Calculated properties

Formula  Space group  Method  Remark  Result
V3ZnN2  P63/mmc  r²SCAN  -  cell volume V 126.9 Å³; number of atoms in the cell 12; volume per atom 10.58 Å³
TiNi2Sn  Fm-3m  PET-OMat-S (machine-learned potential)  -  cell volume (Z = 4) 228.4 Å³; volume per atom 14.28 Å³
V₂ZrMoSi₄  No. 25  PET-OMat-S (machine-learned potential)  -  volume of the conventional unit cell 120.1 Å³; number of atoms in the cell 8
AlCuNi₂  No. 123  EAM (force field)  doubtful: it relaxed to a cell whose proportions differ from the given one's by over 8%  unit cell volume (Z = 1) 49.85 Å³; volume per atom 12.46 Å³
Co₂TiGe  No. 123  PET-OMat-S (machine-learned potential)  -  volume of the conventional unit cell 50.74 Å³; number of atoms in the cell 4
LaLiGeP₂  No. 47  SevenNet-0 (machine-learned potential)  -  volume of the conventional unit cell 99.37 Å³; number of formula units Z 1; volume per atom 19.87 Å³
Ti₃Nd₂BaO₁₀  No. 11  r2SCAN+D3  it relaxed far from the starting structure  conventional cell volume (Z = 4) 832.6 Å³
ordered Mg₃As₁.₅P₀.₅  No. 166  GGA-PBEsol  -  volume of the unit cell (hexagonal axes, 30 atoms) 686.3 Å³
copper(II) iodide  No. 12  r2SCAN+D4  -  unit cell volume (Z = 4) 411.0 Å³; volume per atom 34.25 Å³
Sc₃YO₆  No. 148  GGA-PBEsol  -  cell volume (hexagonal axes, Z = 3) 390.1 Å³
LiNaSe  No. 216  r²SCAN  -  unit cell volume 269.5 Å³; number of formula units Z 4
In₃Pd₂  No. 164  AM05  -  cell volume 97.85 Å³; number of formula units Z 1
Ni₄BaO₈  No. 166  GGA-PBEsol  -  unit-cell volume (hexagonal axes) 514.5 Å³; number of atoms in the cell 39
Al₂V₂NbTa  No. 44  HSE  -  cell volume 184.2 Å³; number of atoms in the cell 12; volume per atom 15.35 Å³
CsBa4Au5  Cmcm  GGA-PBE  -  unit cell volume (Z = 4) 1439 Å³; volume per atom 35.97 Å³
Sc₂SbTe  No. 59  HSE  -  unit-cell volume (Z = 2) 205.4 Å³
Sc₄Ge₂O  No. 139  MACE-MPA-0 (machine-learned potential)  -  unit cell volume 253.8 Å³; number of formula units Z 2
Pt₂TiHfCa  No. 119  r2SCAN+SOC  -  volume of the conventional unit cell 213.2 Å³; number of formula units Z 2
NaIBr₃  No. 2  PET-OMat-S (machine-learned potential)  -  cell volume (10 atoms) 379.2 Å³
NiCuAl2  R3m  LDA  -  conventional cell volume (hexagonal axes) 150.5 Å³; number of atoms in the cell 12; volume per atom 12.54 Å³
MnVC  No. 129  r²SCAN  -  unit cell volume 65.16 Å³; number of atoms in the cell 6
AlWO₄  No. 14  GGA-PBEsol  -  unit cell volume 121.8 Å³; number of atoms in the cell 12
Ni₆AcLa₂B₆C₃  No. 139  r²SCAN  -  cell volume (36 atoms) 427.3 Å³
Co₂Rb₃O₅  No. 8  r2SCAN+U  -  volume of the conventional unit cell (Z = 2) 444.0 Å³